Fe3PdNi4 [Pmma], Ru substituting for Fe (site 3 of 3), 1 in 12; r2SCAN+rVV10 (remark: doubtful: it includes the strain energy of another functional's geometry); ΔE_sub 0.68 eV
AlPd2Ti2Sb [I-42d, #122], N-on-Sb substitution (N_Sb); r2SCAN with HSE06 band edges (remark: further charges may be stable); unpaired electron number in the q = 0 state 0.00; unpaired electron number in the q = -1 state 1
RbPTeSe3 [C2/m, #12]; r2SCAN+rVV10; P–Se nearest-neighbor distance 2.14 Å; Te–Se nearest-neighbor distance 2.78 Å; Rb–Se nearest-neighbor distance 3.47 Å
Y6Zn2In [Immm]; r²SCAN; occupation n_5p per In atom 2.8; occupied In 5p band centre relative to EF -1.67 eV
Hg7STe6 [I-4m2], V substituting for Hg (site 4 of 4), 1 in 14; HSE06 (remark: doubtful: the moment doesn't fit the electron count, so bands are partly filled on this k-mesh); theoretical HOMO-LUMO gap 0.000 eV; M_tot per cell 2.75 Bohr magnetons; largest single-site spin moment (m_max) 2.637 Bohr magnetons
Hf2SbAsBi2 [P4mm, #99]; HSE06 (remark: doubtful); density of states N(E) averaged over approximately EF ± 0.4 eV 0.182 states/eV per atom
WLa2N3 [Immm, #71]; r²SCAN; bulk modulus B 157 GPa
C16H10O6 [P2_1/c, #14]; r2SCAN+rVV10; electron mass parallel to the b-axis 2.3 m_e; electron effective mass along a direction 14° from [001] 7.4 m_e; electron eff. mass (14° off the (100) normal) 17 m_e
AgLaSe2 [P-42_1m, #113]; r2SCAN+rVV10; me* in the ab plane 0.34 m_e; electron mass parallel to the c-axis 0.27 m_e
TlCsSe [C2/m, #12]; PET-OMat-S (machine-learned potential); E_form -0.79 eV per atom
CsCl-type YbPd (110) grown on orthorhombic P2O5 (100); r2SCAN+rVV10 (remark: this method failed a lab check: work of separation); work of separation 0.395 J/m^2
hexagonal Dy2O3, Br in an interstitial position (Br_i); r2SCAN, against HSE06's band edges (remark: 4f levels left out); acceptor transition level relative to the valence band maximum 1.27 eV
VBaO3Cl [Pnma, #62], evaluated at temperature T = 600 K; r²SCAN; third-order force as a percentage of the second-order force for classical thermal displacements 22; Γ_4ph as a percentage of Γ_total for heat-carrying phonons 18; percentage contribution of tunneling to thermal conductivity 25
Cu2AsPO7 [Cm]; r2SCAN and HSE06; elastic stiffness C44 75.4 GPa; elastic stiffness C55 60.9 GPa; elastic stiffness C66 28.0 GPa; elastic stiffness C15 17.4 GPa; elastic stiffness C25 33.7 GPa; elastic stiffness C35 57.8 GPa
post-perovskite MgGeO3(011) surface, O-terminated, with O and O beneath; r²SCAN; filled surface-state position with respect to the VB maximum 1.56 eV; mean of the two principal surface stresses (tension positive) -2.4 N/m
ZnCuAgSiTe4 [I-4, #82], N-on-Te substitution (N_Te); HSE06; acceptor ionization energy (0/1-) 0.04 eV; (0/1-) defect level below the bottom of the conduction band 0.94 eV